DFT results

Formula, Symmetry, Method, Remark, Result
Ga5P4Sb, Cm, DFT (LDA), -, unit-cell volume 422.4 Å³; number of formula units Z 2
Ti2Rh8Zn3InGa2, I4/mmm, PET-OMat-S (machine-learned potential), -, unit-cell volume (32 atoms) 461.7 Å³
Sc2Rh2Zn, Immm, DFT (r2SCAN), -, unit-cell volume 172.7 Å³; number of atoms in the cell 10
ZrCuSi2, P4/nmm, DFT (r2SCAN), -, unit-cell volume (Z = 2) 123.7 Å³; volume per atom 15.46 Å³
Sc2Ge2O7 (scandium pyrogermanate), C2/c, rigid-ion Morse (force field), doubtful, unit-cell volume (44 atoms) 553.8 Å³; volume per atom 12.59 Å³
La6Mg23Sb, Fm-3m, DFT (r2SCAN), -, unit-cell volume (120 atoms) 3185 Å³; volume per atom 26.54 Å³
Ca3Ag2F8, P2/m, hybrid DFT (HSE06), -, unit-cell volume (Z = 1) 242.8 Å³
Rb4Sb3Br3, Cm, PET-OMAD-S (machine-learned potential), -, unit-cell volume 794.2 Å³; number of atoms in the cell 20
IrCoAl2, P4/mmm, DFT (PBE), -, unit-cell volume 50.84 Å³; number of atoms in the cell 4
In2S2Se, R-3m, PET-MAD-S 1.6+D3(BJ) (machine-learned potential), -, "unit-cell volume (hexagonal axes, Z = 3) 347.9 Å³; volume per atom 23.19 Å³"
Bi2Mg4O9, P-3c1, DFT (r2SCAN), -, unit-cell volume 344.4 Å³; number of formula units Z 2
Zn2ScSbO6, R3, DFT (r2SCAN), -, "unit-cell volume (hexagonal axes, 30 atoms) 332.7 Å³"